DFT results

When tetragonal SnGeS4 [I-4, No. 82] is calculated with r2SCAN, the net moment per formula unit is 0.00 μB.
When tetragonal Ca3SnTe5 [I-4m2, No. 119] is calculated with r2SCAN, the total spin moment is 0.00 μB per formula unit.
When orthorhombic RaNi2B2 [Cmcm, No. 63] is calculated with r2SCAN, the magnetic moment per formula unit is 0.00 μB.
When half-Heusler DyPtBi is calculated with PBEsol+U+SOC (remark: other calculations of this phase find no net moment), the net moment is 4.92 μB per formula unit.
We ran r2SCAN+rVV10 on monoclinic BeBrCl [C2/m, No. 12] and found that its net moment per formula unit is 0.00 μB.
We ran r2SCAN on rhombohedral LiFeZrSnO6 [R3, No. 146] (remark: not the ground state) and found that its net magnetic moment per formula unit is 5.0 μB.
We ran r2SCAN+U on monoclinic GaMoO3 [C2/c, No. 15] and found that its magnetic moment per formula unit is 0.00 μB.
We ran HSE06 on Heusler MnCo2Si [Fm-3m, No. 225] and found that its net moment per formula unit is 5.02 μB.
When tetragonal RuFe3Zn4 [P4/mmm, No. 123] is calculated with PBEsol (remark: another spin order may be lower), the total magnetic moment is 7.45 μB per formula unit.
When tetragonal KRh2B2 [I4/mmm, No. 139] is calculated with r2SCAN, the magnetic moment is 0.00 μB/formula unit.
When hexagonal CaPt2Al [P63/mmc, No. 194] is calculated with PBEsol, the total spin moment is 0.00 μB per formula unit.
We ran r2SCAN on cubic VPt3 [Pm-3m, No. 221] (remark: doubtful) and found that its total spin moment is 1.32 μB/formula unit.
We ran r2SCAN+rVV10 on Mg3Si2O5(OH)4 [P31m] and found that its magnetic moment is 0.00 μB/formula unit.
When Ru2Co2Cu3Al7 [P4mm] is calculated with r2SCAN (remark: another spin order may be lower), the net magnetic moment is 0.57 μB/formula unit.
We ran r2SCAN+rVV10 on tetragonal ZrNbFe2Ru2Sn2 [P-4m2, No. 115] and found that its total magnetic moment per formula unit is 0.00 μB.
When NiGaO3 [R-3] is calculated with HSE06 (remark: another spin order may be lower), the total magnetic moment is 1.0 μB/formula unit.